NiCu$_{2}$Al$_{4}$ (I4/mmm) by DFT-r2SCAN -> E above hull 93 meV atom⁻¹, atomization energy per atom 4.13 eV/atom, density of states at the Fermi level 0.22 per eV per atom, Sommerfeld constant without mass enhancement 3.64 mJ/(mol K²), ρ$_{calc}$ 5.05 g/cc